Calculated properties

PdPt2Ti2 [P4/mbm] | EAM (force field) | unit cell volume 169.2 Å³ | number of formula units Z 2 | volume per atom 16.92 Å³
O8SnZr3 [Immm] | DFT-LDA | unit cell volume (24 atoms) 292.4 Å³ | volume per atom 12.18 Å³